crystal, space group, case, functional, result
MgGa2SiAs4, I-42m, -, r²SCAN, electronic part of the relative permittivity at the r²SCAN level 10.23
MgGa2GeN4, Pmm2, -, HSE06, theoretical lowest direct bandgap 2.346 eV
CoRuP2, P21/m, -, PBEsol+DMFT, max. long-lived d moment (PM state) 0.073 Bohr magnetons; largest instantaneous d-shell magnetic moment 1.426 Bohr magnetons; quasiparticle mass enhancement 1/Z 1.181
gadolinium iridate (Gd2Ir2O7), Fd-3m, -, r²SCAN, per-axis rms displacement of Gd atoms from equilibrium at 298 K 0.074 Å; per-axis rms displacement of Ir atoms from equilibrium at 298 K 0.048 Å; per-axis rms displacement of O atoms from equilibrium at 298 K 0.072 Å
SrAg2SiSe2S2, C2, -, r²SCAN, hole band mass in a direction inclined at 2° to [001] 0.31 m₀; mh* along b 0.37 m₀; hole effective mass mh* at 2° from the (100) normal 0.71 m₀
Cr2TeSe2, Immm, -, r²SCAN, ε′(633 nm) 5.9; imaginary part of the dielectric function at 633 nm 10
C14H8CdN4O4, P21/c, -, r2SCAN+rVV10, density-of-states mass of conduction electrons 6.2 m₀; effective density of states in the conduction band at 300 K 3.9e+20 cm⁻³; CB1–CB2 separation 0.00 eV; hole effective mass 4.7 m₀; mh* (DOS) 5.6 m₀; effective DOS Nv (T = 300 K) 3.4e+20 cm⁻³
Li3NbO4, Pmn21, "(110) surface, 8.5 Å film", r2SCAN+D3(BJ)-ATM, valence band maximum below the vacuum level 6.66 eV